Simulation summary

PBEsol + SOC gives Zr2IrSi2 (space group P4/mbm) a ΔSC of 0.022 meV, a London magnetic penetration depth of 100 nm, a coherence length of 1700 nm, an electronic specific heat coefficient γ including electron-phonon enhancement of 8.5 mJ/(K² mol of formula units), a sum of the spin-up and spin-down DOS at the Fermi energy of 0.53 per eV per atom and a ħΩ_p of 2.2 eV.

PBEsol + SOC gives HfPdAs (space group P-62m) a ΔSC of 0.23 meV, a spread in the pairing gap Δ of 48 %, a London magnetic penetration depth of 91 nm, a coherence length of 180 nm, an electronic specific heat coefficient γ including electron-phonon enhancement of 5.1 mJ/(K² mol of formula units) and a sum of the spin-up and spin-down DOS at the Fermi energy of 0.46 per eV per atom.

r2SCAN meta-GGA predicts that SnNb3S6 (space group P6322) has a ΔSC of 0.037 meV, a London magnetic penetration depth of 100 nm, a coherence length of 1600 nm, an electronic specific heat coefficient γ including electron-phonon enhancement of 9.4 mJ/(K² mol of formula units), a sum of the spin-up and spin-down DOS at the Fermi energy of 0.29 per eV per atom and a ħΩ_p of 2.3 eV.

PBEsol + SOC predicts that Hf3Ge2 (space group P4/mbm) has a ΔSC of 0.035 meV, a London magnetic penetration depth of 68 nm, a coherence length of 1500 nm, an electronic specific heat coefficient γ including electron-phonon enhancement of 12 mJ/(K² mol of formula units), a sum of the spin-up and spin-down DOS at the Fermi energy of 0.71 per eV per atom and a ħΩ_p of 3.4 eV.

PBEsol + SOC gives Ca2ZrIr3 (space group P63/mmc, no. 194) a ΔSC of 1.8 meV, a spread in the pairing gap Δ of 76 %, a London magnetic penetration depth of 120 nm, a coherence length of 12 nm, an electronic specific heat coefficient γ including electron-phonon enhancement of 29 mJ/(K² mol of formula units) and a sum of the spin-up and spin-down DOS at the Fermi energy of 0.89 per eV per atom.

PBEsol + SOC predicts that NiAs-type RhBi has a ΔSC of 0.70 meV, a spread in the pairing gap Δ of 52 %, a London magnetic penetration depth of 48 nm, a coherence length of 97 nm, an electronic specific heat coefficient γ including electron-phonon enhancement of 6.1 mJ/(K² mol of formula units) and a sum of the spin-up and spin-down DOS at the Fermi energy of 0.68 per eV per atom.

r2SCAN meta-GGA predicts that Nb3Ru4Cu (space group I4/mmm, no. 139) has a ΔSC of 0.21 meV, a spread in the pairing gap Δ of 100 %, a London magnetic penetration depth of 87 nm, a coherence length of 230 nm, an electronic specific heat coefficient γ including electron-phonon enhancement of 10 mJ/(K² mol of formula units) and a sum of the spin-up and spin-down DOS at the Fermi energy of 0.37 per eV per atom.

r2SCAN meta-GGA gives Sr2Ir (space group Fm-3m, no. 225) a ΔSC of 0.047 meV, a London magnetic penetration depth of 70 nm, a coherence length of 1100 nm, an electronic specific heat coefficient γ including electron-phonon enhancement of 11 mJ/(K² mol of formula units), a sum of the spin-up and spin-down DOS at the Fermi energy of 1.04 per eV per atom and a ħΩ_p of 3.4 eV.